Computed values

Ag$_{2}$SeBr$_{6}$ (Fm$\bar{3}$m, No. 225)
functional: DFT (PBE)
conventional cell volume: 1080 Å³
number of formula units Z: 4

Ti$_{3}$Hf$_{3}$GeSi$_{2}$ (P$\bar{6}$2m, No. 189)
functional: r2SCAN meta-GGA
unit cell volume (Z = 1): 155.6 Å³

ZrMo3Fe8 (P3m1)
functional: r2SCAN meta-GGA
unit cell volume: 162.5 Å³
number of atoms in the cell: 12
volume per atom: 13.54 Å³

strontium titanate (SrTiO$_{3}$) (P4mm, No. 99)
functional: rigid-ion Morse (force field)
remark: doubtful
cell volume (Z = 1): 60.36 Å³

Hf$_{2}$Te (P6$_{3}$/mmc, No. 194)
functional: r2SCAN meta-GGA
unit cell volume (6 atoms): 141.0 Å³

Pd$_{5}$CoSi$_{3}$ (I$\bar{4}$m2, No. 119)
functional: DFT (PBEsol)
unit cell volume: 260.5 Å³
number of formula units Z: 2
volume per atom: 14.47 Å³

PbHfSr$_{2}$O$_{6}$ (P4/mmm, No. 123)
functional: SevenNet-0 (machine-learned potential)
unit cell volume (10 atoms): 149.0 Å³

Pd$_{6}$MnAs (P4/mmm, No. 123)
functional: r2SCAN meta-GGA
cell volume V (8 atoms): 119.8 Å³
volume per atom: 14.97 Å³

SC16 gallium arsenide
functional: PET-MAD-S 1.6 (machine-learned potential)
unit cell volume (16 atoms): 338.1 Å³

Co$_{3}$Ta$_{3}$Sb$_{4}$ (I$\bar{4}$3d, No. 220)
functional: r2SCAN+rVV10
unit-cell volume: 680.0 Å³
number of atoms in the cell: 40

CdBe$_{3}$Te$_{4}$ (Cm, No. 8)
functional: DFT-LDA
unit cell volume: 385.4 Å³
number of atoms in the cell: 16

Cu$_{2}$La (P6/mmm, No. 191)
functional: rev-vdW-DF2
volume of the unit cell (Z = 1): 61.47 Å³
volume per atom: 20.49 Å³

MgNi2Zn3 (P6/mmm)
functional: HSE06 hybrid DFT
unit-cell volume: 86.97 Å³
number of formula units Z: 1

V$_{3}$SSe$_{5}$ (Cm, No. 8)
functional: r2SCAN+D3(BJ)
volume of the unit cell: 357.3 Å³
number of atoms in the cell: 18

silver gallium selenide (AgGaSe$_{2}$) (P$\bar{4}$m2, No. 115)
functional: DFT-LDA
unit cell volume (4 atoms): 94.33 Å³

CdHgTe2 (P3m1)
functional: DFT (PBEsol)
volume of the conventional unit cell: 137.5 Å³
number of formula units Z: 1

Mn6GaSn (P-6m2)
functional: PET-OMat-S (machine-learned potential)
remark: not the ground state
conventional cell volume: 105.8 Å³
number of formula units Z: 1

Ta2Se5 (Pmmn)
functional: r2SCAN+rVV10
unit cell volume (14 atoms): 335.0 Å³
volume per atom: 23.93 Å³

Cu$_{3}$Co (R$\bar{3}$m, No. 166)
functional: MEAM (force field)
cell volume V (hexagonal axes): 140.2 Å³
number of formula units Z: 3

HgBe2SeTe2 (I-4m2)
functional: PET-OMAD-S (machine-learned potential)
cell volume V (Z = 2): 286.3 Å³

Au4Cu2ZrPbTe8 (Amm2)
functional: SevenNet-0 (machine-learned potential)
unit cell volume (32 atoms): 1015 Å³

ordered Cd$_{0.5}$Zn$_{0.5}$Se (P3m1, No. 156)
functional: DFT (PBEsol)
unit cell volume: 101.0 Å³
number of atoms in the cell: 4

Pd$_{2}$ZrY (Amm2, No. 38)
functional: r2SCAN meta-GGA
unit cell volume: 164.0 Å³
number of atoms in the cell: 8

Zn$_{2}$RaAs$_{2}$ (I4/mmm, No. 139)
functional: r2SCAN meta-GGA
volume of the conventional unit cell (10 atoms): 239.7 Å³